In2GaVO6 (R3) / r2SCAN+U / vibrational free energy at 50 K: 64 meV atom⁻¹ / vibrational free energy at 100 K: 63 meV atom⁻¹ / vibrational free energy at 200 K: 55 meV atom⁻¹ / vibrational free energy at 298 K: 39 meV atom⁻¹ / vibrational free energy at 600 K: -46 meV atom⁻¹ / vibrational free energy at 1000 K: -214 meV atom⁻¹
CoAsO4 (I4_1md) / r2SCAN+U / vibrational free energy at 50 K: 88 meV atom⁻¹ / vibrational free energy at 100 K: 88 meV atom⁻¹ / vibrational free energy at 200 K: 83 meV atom⁻¹ / vibrational free energy at 298 K: 73 meV atom⁻¹ / vibrational free energy at 600 K: 11 meV atom⁻¹ / vibrational free energy at 1000 K: -124 meV atom⁻¹
LaIrF7 (P2_1/c) / r²SCAN / vibrational free energy at 50 K: 49 meV atom⁻¹ / vibrational free energy at 100 K: 46 meV atom⁻¹ / vibrational free energy at 200 K: 32 meV atom⁻¹ / vibrational free energy at 298 K: 8 meV atom⁻¹ / vibrational free energy at 600 K: -104 meV atom⁻¹ / vibrational free energy at 1000 K: -310 meV atom⁻¹
Mg2PN3 (Cmc2_1) / r²SCAN / vibrational free energy at 50 K: 95 meV atom⁻¹ / vibrational free energy at 100 K: 94 meV atom⁻¹ / vibrational free energy at 200 K: 90 meV atom⁻¹ / vibrational free energy at 298 K: 80 meV atom⁻¹ / vibrational free energy at 600 K: 20 meV atom⁻¹ / vibrational free energy at 1000 K: -111 meV atom⁻¹
Cr4SnSe8 (F-43m) / r²SCAN / vibrational free energy at 50 K: 31 meV atom⁻¹ / vibrational free energy at 100 K: 27 meV atom⁻¹ / vibrational free energy at 200 K: 8 meV atom⁻¹ / vibrational free energy at 298 K: -22 meV atom⁻¹ / vibrational free energy at 600 K: -156 meV atom⁻¹ / vibrational free energy at 1000 K: -394 meV atom⁻¹
IrSF (R3m) / r2SCAN+rVV10 / vibrational free energy at 50 K: 49 meV atom⁻¹ / vibrational free energy at 100 K: 46 meV atom⁻¹ / vibrational free energy at 200 K: 34 meV atom⁻¹ / vibrational free energy at 298 K: 12 meV atom⁻¹ / vibrational free energy at 600 K: -93 meV atom⁻¹ / vibrational free energy at 1000 K: -291 meV atom⁻¹
SrFe3O(PO4)3 (P2_1/m) / r2SCAN+U / vibrational free energy at 50 K: 87 meV atom⁻¹ / vibrational free energy at 100 K: 85 meV atom⁻¹ / vibrational free energy at 200 K: 77 meV atom⁻¹ / vibrational free energy at 298 K: 63 meV atom⁻¹ / vibrational free energy at 600 K: -14 meV atom⁻¹ / vibrational free energy at 1000 K: -167 meV atom⁻¹
BaAlSi5O2N7 (P1) / r²SCAN / vibrational free energy at 50 K: 103 meV atom⁻¹ / vibrational free energy at 100 K: 102 meV atom⁻¹ / vibrational free energy at 200 K: 96 meV atom⁻¹ / vibrational free energy at 298 K: 85 meV atom⁻¹ / vibrational free energy at 600 K: 23 meV atom⁻¹ / vibrational free energy at 1000 K: -109 meV atom⁻¹
CaMn3O(PO4)3 (P2_1/m) / r2SCAN+U / vibrational free energy at 50 K: 88 meV atom⁻¹ / vibrational free energy at 100 K: 86 meV atom⁻¹ / vibrational free energy at 200 K: 79 meV atom⁻¹ / vibrational free energy at 298 K: 65 meV atom⁻¹ / vibrational free energy at 600 K: -10 meV atom⁻¹ / vibrational free energy at 1000 K: -161 meV atom⁻¹
strontium metatantalate (C2/m) / r²SCAN / vibrational free energy at 50 K: 67 meV atom⁻¹ / vibrational free energy at 100 K: 65 meV atom⁻¹ / vibrational free energy at 200 K: 54 meV atom⁻¹ / vibrational free energy at 298 K: 35 meV atom⁻¹ / vibrational free energy at 600 K: -57 meV atom⁻¹ / vibrational free energy at 1000 K: -234 meV atom⁻¹
CdPtF6 (R-3) / r²SCAN / vibrational free energy at 50 K: 52 meV atom⁻¹ / vibrational free energy at 100 K: 49 meV atom⁻¹ / vibrational free energy at 200 K: 34 meV atom⁻¹ / vibrational free energy at 298 K: 11 meV atom⁻¹ / vibrational free energy at 600 K: -99 meV atom⁻¹ / vibrational free energy at 1000 K: -302 meV atom⁻¹
Ca2InN (Cmcm) / r²SCAN / vibrational free energy at 50 K: 39 meV atom⁻¹ / vibrational free energy at 100 K: 35 meV atom⁻¹ / vibrational free energy at 200 K: 17 meV atom⁻¹ / vibrational free energy at 298 K: -11 meV atom⁻¹ / vibrational free energy at 600 K: -137 meV atom⁻¹ / vibrational free energy at 1000 K: -362 meV atom⁻¹
SiS2 (P21/c) / r2SCAN+rVV10 / vibrational free energy at 50 K: 57 meV atom⁻¹ / vibrational free energy at 100 K: 54 meV atom⁻¹ / vibrational free energy at 200 K: 42 meV atom⁻¹ / vibrational free energy at 298 K: 21 meV atom⁻¹ / vibrational free energy at 600 K: -79 meV atom⁻¹ / vibrational free energy at 1000 K: -269 meV atom⁻¹
FrAuSiS3 (C2/m) / r2SCAN+rVV10 / vibrational free energy at 50 K: 38 meV atom⁻¹ / vibrational free energy at 100 K: 31 meV atom⁻¹ / vibrational free energy at 200 K: 7 meV atom⁻¹ / vibrational free energy at 298 K: -26 meV atom⁻¹ / vibrational free energy at 600 K: -170 meV atom⁻¹ / vibrational free energy at 1000 K: -418 meV atom⁻¹
SrCaZnAsP (Cmc2_1) / r²SCAN / vibrational free energy at 50 K: 30 meV atom⁻¹ / vibrational free energy at 100 K: 26 meV atom⁻¹ / vibrational free energy at 200 K: 6 meV atom⁻¹ / vibrational free energy at 298 K: -24 meV atom⁻¹ / vibrational free energy at 600 K: -161 meV atom⁻¹ / vibrational free energy at 1000 K: -401 meV atom⁻¹
YMoN3 (Pmc2_1) / r²SCAN / vibrational free energy at 50 K: 72 meV atom⁻¹ / vibrational free energy at 100 K: 70 meV atom⁻¹ / vibrational free energy at 200 K: 61 meV atom⁻¹ / vibrational free energy at 298 K: 45 meV atom⁻¹ / vibrational free energy at 600 K: -39 meV atom⁻¹ / vibrational free energy at 1000 K: -205 meV atom⁻¹
Al2SbO6 (P4_2/mnm) / r²SCAN / vibrational free energy at 50 K: 79 meV atom⁻¹ / vibrational free energy at 100 K: 78 meV atom⁻¹ / vibrational free energy at 200 K: 73 meV atom⁻¹ / vibrational free energy at 298 K: 62 meV atom⁻¹ / vibrational free energy at 600 K: -7 meV atom⁻¹ / vibrational free energy at 1000 K: -152 meV atom⁻¹
bismuth indate (Pnma) / r²SCAN / vibrational free energy at 50 K: 50 meV atom⁻¹ / vibrational free energy at 100 K: 47 meV atom⁻¹ / vibrational free energy at 200 K: 33 meV atom⁻¹ / vibrational free energy at 298 K: 10 meV atom⁻¹ / vibrational free energy at 600 K: -98 meV atom⁻¹ / vibrational free energy at 1000 K: -300 meV atom⁻¹
V2Te9 (C2/c) / r2SCAN+rVV10 / vibrational free energy at 50 K: 21 meV atom⁻¹ / vibrational free energy at 100 K: 13 meV atom⁻¹ / vibrational free energy at 200 K: -16 meV atom⁻¹ / vibrational free energy at 298 K: -56 meV atom⁻¹ / vibrational free energy at 600 K: -224 meV atom⁻¹ / vibrational free energy at 1000 K: -506 meV atom⁻¹
Fe5Co3 (Im-3m) / r²SCAN / vibrational free energy at 50 K: 44 meV atom⁻¹ / vibrational free energy at 100 K: 43 meV atom⁻¹ / vibrational free energy at 200 K: 32 meV atom⁻¹ / vibrational free energy at 298 K: 12 meV atom⁻¹ / vibrational free energy at 600 K: -91 meV atom⁻¹ / vibrational free energy at 1000 K: -286 meV atom⁻¹
TiAu4 (I4/m) / r²SCAN / vibrational free energy at 50 K: 20 meV atom⁻¹ / vibrational free energy at 100 K: 14 meV atom⁻¹ / vibrational free energy at 200 K: -14 meV atom⁻¹ / vibrational free energy at 298 K: -53 meV atom⁻¹ / vibrational free energy at 600 K: -216 meV atom⁻¹ / vibrational free energy at 1000 K: -493 meV atom⁻¹
emplectite (BiCuS2) / r2SCAN+rVV10 / vibrational free energy at 50 K: 30 meV atom⁻¹ / vibrational free energy at 100 K: 25 meV atom⁻¹ / vibrational free energy at 200 K: 2 meV atom⁻¹ / vibrational free energy at 298 K: -31 meV atom⁻¹ / vibrational free energy at 600 K: -175 meV atom⁻¹ / vibrational free energy at 1000 K: -424 meV atom⁻¹
MoSi2-type Ti2Pd / r²SCAN / vibrational free energy at 50 K: 34 meV atom⁻¹ / vibrational free energy at 100 K: 31 meV atom⁻¹ / vibrational free energy at 200 K: 14 meV atom⁻¹ / vibrational free energy at 298 K: -13 meV atom⁻¹ / vibrational free energy at 600 K: -139 meV atom⁻¹ / vibrational free energy at 1000 K: -365 meV atom⁻¹
MnFeF5 (C2/c) / r2SCAN+U / vibrational free energy at 50 K: 48 meV atom⁻¹ / vibrational free energy at 100 K: 46 meV atom⁻¹ / vibrational free energy at 200 K: 32 meV atom⁻¹ / vibrational free energy at 298 K: 9 meV atom⁻¹ / vibrational free energy at 600 K: -101 meV atom⁻¹ / vibrational free energy at 1000 K: -303 meV atom⁻¹